Formula	Symmetry	Method	Remark	Result
Co2 Ge1 Ni2 Si1	P4mm	TM	doubtful	cell volume 68.35 Å³; number of atoms in the cell 6
Cu	Fm-3m	GGA-PBEsol	-	cell volume 45.04 Å³; number of atoms in the cell 4
SrRuCoAs2	I-4m2	HSE12+SOC	-	unit-cell volume 186.7 Å³; number of atoms in the cell 10; volume per atom 18.67 Å³
As5 Gd1 S36 Sb18	P1	r2SCAN+rVV10	-	unit cell volume (60 atoms) 1450 Å³
Ag1 Cu1 Ga4 Li2 S8	Amm2	SevenNet-0 (machine-learned potential)	-	cell volume V (32 atoms) 651.2 Å³
Br8 Pb1 Rb6	R-3	r2SCAN+rVV10	-	cell volume (hexagonal axes, 45 atoms) 1719 Å³
Ag1 Co1	P3m1	MACE-MPA-0 (machine-learned potential)	-	unit-cell volume (Z = 2) 59.02 Å³; volume per atom 14.76 Å³
As1 S1 Se2 Tl3	Cm	LDA	-	cell volume V (14 atoms) 365.2 Å³; volume per atom 26.08 Å³
SnGeTe2	P21/c	r2SCAN+rVV10	-	conventional cell volume (16 atoms) 484.3 Å³
Ni2Mo2Si3Ge	P4mm	r²SCAN	-	conventional cell volume 103.1 Å³; number of formula units Z 1
rock-salt strontium monoxide	-	mBEEF	-	unit cell volume 140.1 Å³; number of formula units Z 4; volume per atom 17.51 Å³
Pd1 Sn1 Te4	C2/m	rev-vdW-DF2	-	unit cell volume 358.4 Å³; number of atoms in the cell 12
Si1 W1 Zr1	Fmmm	PET-OMat-S (machine-learned potential)	-	conventional cell volume (Z = 8) 394.7 Å³; volume per atom 16.45 Å³
C1 Mo2 Nb3 Si3	P63/mcm	r²SCAN	-	unit-cell volume 252.4 Å³; number of atoms in the cell 18
As2 In2 Sr1	P63/mmc	GGA-PBE	-	volume of the unit cell 293.5 Å³; number of atoms in the cell 10
Be1 Mg3 Te4	P-43m	r²SCAN	-	cell volume V (8 atoms) 246.0 Å³